Computed values

At the SCAN level, HfZrTiN3 (I4mm) shows a theoretical band gap of 0.00 eV.